formula & space group & functional & result \\
\hline
TiPtIr$_2$Si$_4$ (titanium platinum iridium silicide) & Pm, monoclinic & PET-MAD-S 1.6 (machine-learned potential) & cell volume V (Z = 1) 119.8 Å³ \\
K$_2$Zn$_6$O$_7$ (potassium zinc oxide) & P4$_2$/mnm, tetragonal & PBEsol+D3 & unit-cell volume 384.0 Å³; number of formula units Z 2; volume per atom 12.80 Å³ \\
NaCa$_4$GaAs$_2$Te$_3$ & P2$_1$/c, monoclinic & r2SCAN+rVV10 & unit cell volume 1228 Å³; number of atoms in the cell 44; volume per atom 27.92 Å³ \\
CoPdS2 & P-6m2 & DFT (LDA) & cell volume 57.80 Å³; number of formula units Z 1 \\